{"formula": "Cu4Sb", "sg": "I4/m, no. 87", "xc": "r2SCAN", "remark": "metallic, and in good metals electrons carry most of the heat", "K/G": 4.35, "longitudinal speed of sound [km s⁻¹]": 4.18, "transverse elastic wave velocity vt [km s⁻¹]": 1.75, "average sound velocity [km s⁻¹]": 1.98, "T_Debye [K]": 246, "theoretical minimum κL [W/m·K]": 0.74}
{"formula": "Y2PtAg", "sg": "P21/m, no. 11", "xc": "r2SCAN", "remark": "metallic, and in good metals electrons carry most of the heat", "K/G": 3.41, "longitudinal speed of sound [km s⁻¹]": 3.77, "transverse elastic wave velocity vt [km s⁻¹]": 1.73, "average sound velocity [km s⁻¹]": 1.95, "T_Debye [K]": 204, "theoretical minimum κL [W/m·K]": 0.49}